## Cs2VBr5 (I4mm)
r²SCAN+U+rVV10 results
size of the V NMR quadrupolar coupling CQ: 10.6 MHz
maximum vanadium nuclear quadrupole resonance (NQR) frequency: 2.08 MHz

## Ag6V2O5(AsO4)2 (No. 15)
DFT (r2SCAN) results
size of the As NMR quadrupolar coupling CQ: 16.9 MHz
maximum arsenic nuclear quadrupole resonance (NQR) frequency: 9.13 MHz

## Rb2NbCl5F (No. 107)
r²SCAN+rVV10 results
size of the Nb NMR quadrupolar coupling CQ: 29.3 MHz
maximum niobium nuclear quadrupole resonance (NQR) frequency: 4.88 MHz
electric field gradient (EFG) Vzz at fluorine nuclei: 2.04 ×10²¹ V/m²
EFG asymmetry parameter η at the F site: 0.00